Computed values

With r2SCAN+rVV10, we obtain for TaBaRbSe4 in P2_1/m an avg. Bader vol. (Rb) of 29.2 Å3, an avg. Bader vol. (Ba) of 27.9 Å3, an avg. Bader vol. (Ta) of 15.9 Å3 and an avg. Bader vol. (Se) of 40.6 Å3.